Simulation summary

* tetragonal K$_2$MgGeS$_4$ (I$\bar{4}$2m): G0W0 with the Bethe-Salpeter equation (from r²SCAN) calculated optical gap by G0W0 and the Bethe-Salpeter equation 4.18 eV, energy of the lowest direct exciton by G0W0 and the Bethe-Salpeter equation 4.18 eV, calculated binding energy of the exciton that the optical gap counts 0.74 eV
* rhombohedral Na$_5$Sr$_4$Nb$_7$O$_{24}$ (R3): G0W0 with the Bethe-Salpeter equation (from r²SCAN) calculated optical gap by G0W0 and the Bethe-Salpeter equation 4.00 eV, energy of the lowest direct exciton by G0W0 and the Bethe-Salpeter equation 4.02 eV, calculated binding energy of the exciton that the optical gap counts 0.74 eV
* hexagonal SrB$_2$O$_3$F$_2$ (P6$_3$cm): G0W0 with the Bethe-Salpeter equation (from r²SCAN) calculated optical gap by G0W0 and the Bethe-Salpeter equation 10.00 eV, energy of the lowest direct exciton by G0W0 and the Bethe-Salpeter equation 10.04 eV, calculated binding energy of the exciton that the optical gap counts 0.86 eV